DFT results

Formula & Symmetry & System & Method & Remark & Result \\
\hline
(O2)ZrF5 & Cmmm & - & r²SCAN+rVV10 & - & energy above the ground-state hull 67 meV/atom; E_coh 4.54 eV per atom; theoretical density 3.26 g/cm³ \\
TlAg2MoCl8 & P-1 & - & r²SCAN+U+rVV10 & - & energy above the ground-state hull 18 meV/atom; theoretical density 4.49 g/cm³; formation energy per atom including spin-orbit coupling -0.907 eV per atom \\
InGa2AlN2As2 & #6 & external pressure of 2 GPa & LDA & - & volume 17 Å³ per atom \\
Bi2GeTe4 & R-3m & holes & r²SCAN + spin-orbit coupling & The undoped crystal's own electrons and holes change the coefficient by 10 μV/K or more up to 10¹⁹ per cm³ at 300 K, up to 10²⁰ at 600 K and up to 10²⁰ at 900 K, and the second set's often at heavier doping and lower temperature too. Those values hang on the gap, and on giving electrons and holes the same relaxation time. r2SCAN usually makes a gap too narrow. HSE06 gives these bands a gap of 0.07 eV & S (300 K, doping 1e+20 cm⁻³) 129 μV/K; S (300 K, doping 1e+21 cm⁻³) 42 μV/K \\
cubic vanadium dihydride (110) on orthorhombic molybdenum trioxide (100) & - & - & r²SCAN+rVV10 & - & smallest cross-interface atomic separation 1.61 angstrom; interfacial dipole energy -2.65 eV \\
CuHg2BS4 & I-4 & (100) surface, 10.9 Å film & HSE12+SOC & - & surface IP 6.4 eV \\
KPbBiBr6 & #163 & - & r²SCAN+rVV10 & - & average Bader charge of K 0.86 e; average Bader charge of Pb 1.21 e; average Bader charge of Bi 1.54 e; average Bader charge of Br -0.60 e \\
CuZn2AlSe4 & #121 & at a temperature of 600 K & r2SCAN & - & κL along a 3.6 W/m·K; lattice thermal conductivity along the b axis 3.6 W/m·K; lattice thermal conductivity along the c axis 3.8 W/m·K \\
Ga2BPAs2 & #44 & +1% equibiaxial strain in (001) & LDA & - & volume 18 Å³ per atom \\
Sc8CO3N3 & #166 & - & r2SCAN & - & bulk modulus B 171 GPa \\
CuPtPSe2 & #36 & - & r2SCAN & - & elastic stiffness C11 180 GPa; elastic stiffness C12 98.3 GPa; elastic stiffness C13 61.7 GPa; elastic stiffness C22 174 GPa; elastic stiffness C23 61.8 GPa; elastic stiffness C33 232 GPa \\
V5O6 & #70 & - & r2SCAN & - & site magnetic moment (max.) 1.96 Bohr magnetons; μ_0M_s 0.00 T; absolute spin polarisation at the Fermi level 0.00 %; energy change from FM to the most stable non-FM ordering -259 meV per magnetic atom \\
tetragonal Heusler Rh2FeSn & - & - & optB88-vdW & - & volume 15 Å³ per atom \\
Ba2AuZn4Ga3 & #115 & - & r2SCAN & - & density of states at the Fermi energy 0.39 per eV per atom \\
Rb4InSbBr12 & #123 & - & r²SCAN+rVV10 & - & heat of formation -1.3 eV per atom \\
rock-salt strontium sulphide & - & p-type transport & HSE06 + spin-orbit coupling & - & (S²σ/τ)_max at T = 300 K 10 ×10¹⁰ W/(m K² s); (S²σ/τ)_max at T = 600 K 35 ×10¹⁰ W/(m K² s); (S²σ/τ)_max at T = 900 K 66 ×10¹⁰ W/(m K² s) \\